DFT results

1. Pd1 S2 (Pbca): r2SCAN+rVV10 exfoliation energy normalised by in-plane area 26.3 meV/Å^2, energy of exfoliation 134 meV/atom, IE (monolayer) 5.75 eV, monolayer electron affinity χ 4.33 eV
2. ordered WTe1.5Se0.5 (Pm): r2SCAN+rVV10 exfoliation energy normalised by in-plane area 19.1 meV/Å^2, energy of exfoliation 68 meV/atom, exfoliation energy from a more stable stacking 20.2 meV/Å^2, N(EF) of the monolayer 0.18 per eV per atom, valence–conduction band overlap in the monolayer 0.12 eV
3. BiCuP2Se6 (R-3): r2SCAN+rVV10 exfoliation energy normalised by in-plane area 17.4 meV/Å^2, energy of exfoliation 65 meV/atom, vacuum level shift ΔE_vac across the layer 0.29 eV
4. Hf3 Se2 (I4/mmm): r2SCAN+rVV10 exfoliation energy normalised by in-plane area 31.6 meV/Å^2, energy of exfoliation 79 meV/atom, N(EF) of the monolayer 0.27 per eV per atom, monolayer work function 3.95 eV, layer thickness between outermost atomic planes 5.72 Å
5. La1 N2 Sr2 (R-3m): r2SCAN+rVV10 exfoliation energy normalised by in-plane area 65.3 meV/Å^2, energy of exfoliation 161 meV/atom, exfoliation energy from a more stable stacking 65.8 meV/Å^2, N(EF) of the monolayer 0.44 per eV per atom, monolayer work function 3.63 eV
6. As2 O6 U1 (C2/m): r2SCAN+rVV10 exfoliation energy normalised by in-plane area 31.0 meV/Å^2, energy of exfoliation 88 meV/atom, IE (monolayer) 7.05 eV
7. H2 Li1 P1 Se2 (C2/m): r2SCAN+rVV10 exfoliation energy normalised by in-plane area 16.1 meV/Å^2, energy of exfoliation 47 meV/atom, IE (monolayer) 5.38 eV, monolayer electron affinity χ 2.70 eV, layer thickness between outermost atomic planes 4.66 Å
8. Pb1 S1 (Cmcm): r2SCAN+rVV10 exfoliation energy normalised by in-plane area 29.1 meV/Å^2, exfoliation energy E_exf (dispersion term omitted) 12.1 meV/Å^2
9. Mn3 O8 Pt1 (R-3m): r2SCAN+U+rVV10 exfoliation energy normalised by in-plane area 22.83 meV/Å^2
10. TaSe2 (P-6m2): r2SCAN+rVV10 exfoliation energy normalised by in-plane area 22.6 meV/Å^2, energy of exfoliation 78 meV/atom, N(EF) of the monolayer 0.46 per eV per atom, monolayer work function 5.46 eV, net magnetic moment of the monolayer 0.81 μB per formula unit
11. C4H5AgN4O3 (P21): r2SCAN+rVV10 exfoliation energy normalised by in-plane area 51.3 meV/Å^2, energy of exfoliation 66 meV/atom, interlayer binding energy without relaxation of the isolated layer 65.1 meV/Å^2, vacuum level shift ΔE_vac across the layer 1.70 eV
12. Pt1 Sb4 Si4 Te11 (P1): r2SCAN+rVV10 exfoliation energy normalised by in-plane area 18.2 meV/Å^2, IP of the freestanding monolayer 4.73 eV, areal magnetization of an isolated monolayer 0 μB per nm², calculated offset of the lowest direct gap above the band gap Eg in a free-standing single layer 0.00 eV, calculated Eg(monolayer) − Eg(bulk) 0.41 eV